- rock-salt AgCl (Fm-3m, #225), temperature: 300: self-consistent phonons (a learned potential corrected by r2SCAN+rVV10, on DFT's structure as the potential relaxed it when warm) lattice vibrational entropy at T = 300 K (SCPH, ML force field corrected to r2SCAN) 92.4 J/(mol K), onset temperature of phonon stability (SCPH, ML potential corrected to r²SCAN) 0.0 K [experiment: standard entropy 23.4 cal/(mol K) (298 K, heat capacity integration)]
- MgPd6BBi (P42/mmc): a learned potential, quasi-harmonic to first order, at constant pressure, on a structure that the potential relaxed and DFT didn't heat capacity at constant pressure at 300 K by a learned potential 212.4 J/(mol K)
- K2S (Fm-3m, #225): PBEsol linear CTE α_avg (300 K) 26.74 ×10⁻⁶ K⁻¹, Grüneisen parameter at 300 K 1.331, Cp at 300 K 74.67 J/(mol K), entropy (298.15 K) 118.26 J/(mol K) [experiment: heat capacity 74.68 J/(mol K) (298.15 K)]
- Na3VO4 (I-42m, #121): PBEsol, harmonic ω_upper/ω_lower for the first phonon band gap (PBEsol, 1 if none) 1.13, E_ZPE from PBEsol phonons 61.2 meV atom⁻¹, phonon entropy at 298 K calculated with the PBEsol functional 183.2 J/(mol K) [experiment: Na3VO4 (phase not stated): standard entropy 190 J/(mol K) (298 K)]
- L12 Ni3Sn (Pm-3m, #221): PBEsol minimum optical phonon frequency ω_min at the Γ point (imaginary modes negative) 146.1 cm⁻¹, linear CTE α_avg (300 K) 11.77 ×10⁻⁶ K⁻¹, Grüneisen parameter at 300 K 2.105, Cp at 300 K 97.08 J/(mol K), entropy (298.15 K) 124.44 J/(mol K) [experiment: Ni3Sn (P63/mmc): heat capacity 23.84 cal/(mol K) (300 K); Ni3Sn (β'): standard entropy 131.4 J/(mol K) (298 K)]
- NbBeSi (P63/mmc, #194): PBEsol, quasi-harmonic to first order, at constant pressure Cp at 300 K (PBEsol) 59.4 J/(mol K)
- YTiTaO6 (P312, #149): PET-OMAD, quasi-harmonic to first order, at constant pressure (on a structure that the potential relaxed and DFT didn't) heat capacity at constant pressure at 300 K by a learned potential 173.7 J/(mol K)
- SrCaPb (Pnma, #62), element: Sr: a learned potential, harmonic, on a structure that the potential relaxed and DFT didn't upper-to-lower edge frequency ratio of the lowest phonon band gap (machine-learning potential, 1 if no gap) 1.26, MLIP zero-point energy E_ZPE 19.4 meV atom⁻¹, MLIP vibrational entropy S_vib at 298 K 135.9 J/(mol K), MLIP-predicted mean strontium phonon frequency 89 cm⁻¹, 1D u_rms (Sr, 298 K, ML potential) 0.120 Å